First-principles data

[r²SCAN] MgRhIn₅ (space group P4/mmm): formation energy = -0.21 eV/atom
[r²SCAN+rVV10] BaTaSe₃ (space group P6₃/mmc), neutral Ba vacancy defect, Ba-rich conditions: formation energy = 4.30 eV
[r²SCAN+U] Cu₃TiO₄ (space group C2/m): elastic constant (C46) = -7.4 GPa
[r²SCAN+rVV10] C₁₅H₁₇N₃O₅ (space group P2₁): nearest neighbours (C–H) = 1.08 Å, nearest neighbours (N–N) = 1.13 Å, nearest neighbours (C–O) = 1.21 Å, nearest neighbours (C–C) = 1.39 Å
[r²SCAN] K₄Bi₃SbO₁₂ (space group P1̄): shear modulus = 28 GPa, Young's modulus = 74 GPa
[r²SCAN+U] Ca₂FePdO₆ (space group C2/m): states at the Fermi level = 0.38 per eV per atom
[r²SCAN+rVV10] Ag₂CuPTe₄ (space group I4̄) (remark: without LO-TO splitting): highest zone-center phonon = 307 cm-1
[r²SCAN+rVV10] BaGaAlS4 (space group P4/nbm), at 300 K: frequency below which heat is carried in 100 nm grains (50%) = 88 cm-1, frequency below which heat is carried in 100 nm grains (90%) = 208 cm-1